Simulation summary

Formula  Symmetry  Method  Remark  Result
ordered HgTe0.25S0.75  Pmn21  r2SCAN + SOC  The undoped crystal's own electrons and holes change the coefficient by 10 μV/K or more up to 10¹⁹ per cm³ at 300 K, up to 10²⁰ at 600 K and up to 10²⁰ at 900 K, and the second set's often at heavier doping and lower temperature too. Those values, of which some even have their sign reversed, hang on the gap, and on giving electrons and holes the same relaxation time. r2SCAN usually makes a gap too narrow  a-axis electrical conductivity per relaxation time σ/τ of the undoped material at 300 K 0.86 ×10¹⁸ per Ω m s; a-axis electrical conductivity per relaxation time σ/τ of the undoped material at 600 K 2.0 ×10¹⁸ per Ω m s; a-axis electrical conductivity per relaxation time σ/τ of the undoped material at 900 K 3.4 ×10¹⁸ per Ω m s; conductivity-to-relaxation-time ratio (undoped, b direction, 300 K) 0.67 ×10¹⁸ per Ω m s; conductivity-to-relaxation-time ratio (undoped, b direction, 600 K) 1.8 ×10¹⁸ per Ω m s; conductivity-to-relaxation-time ratio (undoped, b direction, 900 K) 3.2 ×10¹⁸ per Ω m s
BaAl2Ge2  Pnma  r2SCAN + SOC  The undoped crystal's own electrons and holes change the coefficient by 10 μV/K or more up to 10²⁰ per cm³ at 300 K, up to 10²⁰ at 600 K and up to 10²⁰ at 900 K, and the second set's often at heavier doping and lower temperature too. Those values, of which some even have their sign reversed, hang on the overlap, and on giving electrons and holes the same relaxation time. r2SCAN can close a real gap. HSE06 gives these bands no gap  undoped conductivity σ divided by scattering time τ at 300 K 10 ×10¹⁸ per Ω m s; undoped conductivity σ divided by scattering time τ at 600 K 13 ×10¹⁸ per Ω m s; undoped conductivity σ divided by scattering time τ at 900 K 18 ×10¹⁸ per Ω m s
palladium vanadium oxide PdV2O6  C2/c  r2SCAN + SOC  The undoped crystal's own electrons and holes change the coefficient by 10 μV/K or more up to 10¹⁸ per cm³ at 600 K and up to 10¹⁹ at 900 K, and the second set's often at heavier doping and lower temperature too. Those values hang on the gap, and on giving electrons and holes the same relaxation time. r2SCAN usually makes a gap too narrow. HSE06 gives these bands a gap of 1.99 eV  ratio of electrical conductivity to relaxation time along the highest-conductivity axis at 600 K without doping 0.0058 ×10¹⁸ per Ω m s; ratio of electrical conductivity to relaxation time along the highest-conductivity axis at 900 K without doping 0.13 ×10¹⁸ per Ω m s; undoped σ/τ along the second-best conducting axis at 600 K 0.0020 ×10¹⁸ per Ω m s; undoped σ/τ along the second-best conducting axis at 900 K 0.034 ×10¹⁸ per Ω m s; undoped σ/τ along the least conducting axis at 600 K 0.0015 ×10¹⁸ per Ω m s; undoped σ/τ along the least conducting axis at 900 K 0.026 ×10¹⁸ per Ω m s
BaCaZnSb2  Cmc21  HSE06 + SOC  -  a-axis electrical conductivity per relaxation time σ/τ of the undoped material at 300 K 0.0017 ×10¹⁸ per Ω m s; a-axis electrical conductivity per relaxation time σ/τ of the undoped material at 600 K 0.16 ×10¹⁸ per Ω m s; a-axis electrical conductivity per relaxation time σ/τ of the undoped material at 900 K 0.95 ×10¹⁸ per Ω m s; conductivity-to-relaxation-time ratio (undoped, b direction, 300 K) 0.00045 ×10¹⁸ per Ω m s; conductivity-to-relaxation-time ratio (undoped, b direction, 600 K) 0.042 ×10¹⁸ per Ω m s; conductivity-to-relaxation-time ratio (undoped, b direction, 900 K) 0.25 ×10¹⁸ per Ω m s
MgPTe3  C2/m  r2SCAN + SOC  The undoped crystal's own electrons and holes change the coefficient by 10 μV/K or more up to 10¹⁸ per cm³ at 900 K, and the second set's often at heavier doping and lower temperature too. Those values hang on the gap, and on giving electrons and holes the same relaxation time. r2SCAN usually makes a gap too narrow. HSE06 gives these bands a gap of 1.44 eV  undoped conductivity σ divided by scattering time τ at 600 K 0.00036 ×10¹⁸ per Ω m s; undoped conductivity σ divided by scattering time τ at 900 K 0.019 ×10¹⁸ per Ω m s
HoPtBi  F-43m  r2SCAN + SOC  The undoped crystal's own electrons and holes change the coefficient by 10 μV/K or more up to 10¹⁹ per cm³ at 300 K, up to 10²⁰ at 600 K and up to 10²⁰ at 900 K, and the second set's often at heavier doping and lower temperature too. Those values, of which some even have their sign reversed, hang on the overlap, and on giving electrons and holes the same relaxation time. In the DFT code and without spin-orbit coupling, HSE06 gives these bands no gap  undoped conductivity σ divided by scattering time τ at 300 K 6.3 ×10¹⁸ per Ω m s; undoped conductivity σ divided by scattering time τ at 600 K 8.9 ×10¹⁸ per Ω m s; undoped conductivity σ divided by scattering time τ at 900 K 12 ×10¹⁸ per Ω m s
silver mercury tin sulfide Ag2HgSnS4  I-42m  HSE06 + SOC  -  undoped conductivity σ divided by scattering time τ at 600 K 0.00040 ×10¹⁸ per Ω m s; undoped conductivity σ divided by scattering time τ at 900 K 0.018 ×10¹⁸ per Ω m s
Ag3SeO3F3  R3  r2SCAN + SOC  The undoped crystal's own electrons and holes change the coefficient by 10 μV/K or more up to 10²¹ per cm³ at 300 K, up to 10²¹ at 600 K and up to 10²¹ at 900 K, and the second set's often at heavier doping and lower temperature too. Those values, of which some even have their sign reversed, hang on the overlap, and on giving electrons and holes the same relaxation time. r2SCAN can close a real gap. HSE06 gives these bands a gap of 0.95 eV; The holes are so heavy that they may hop rather than move in bands, which the calculation assumes  undoped conductivity σ divided by scattering time τ at 300 K 5.2 ×10¹⁸ per Ω m s; undoped conductivity σ divided by scattering time τ at 600 K 9.4 ×10¹⁸ per Ω m s; undoped conductivity σ divided by scattering time τ at 900 K 14 ×10¹⁸ per Ω m s